First-principles data

## orthorhombic Nb1 O3 Sr1 (No. 74)
r²SCAN results
PDOS(EF) of strontium 4d orbitals per eV per atom of Sr: 0.042
PDOS(EF) of niobium 4d orbitals per eV per atom of Nb: 1.00
PDOS(EF) of oxygen 2p orbitals per eV per atom of O: 0.055

## TiAgAl (Imma)
r²SCAN results
PDOS(EF) of titanium 3d orbitals per eV per atom of Ti: 0.94
PDOS(EF) of silver 4d orbitals per eV per atom of Ag: 0.065
PDOS(EF) of aluminum 3p orbitals per eV per atom of Al: 0.23